Simulation summary

Compound & Symmetry & Method & Result \\
\hline
Ca$_{4}$CdZnS$_{4}$ & I4/mmm, #139 & r2SCAN+rVV10 & density 3.28 g/cm³; cohesive energy 4.19 eV/atom; states at Fermi level 0.097 per eV per atom \\
AgMo$_{3}$ & P4/mmm, #123 & DFT-PBEsol & bulk modulus 209 GPa \\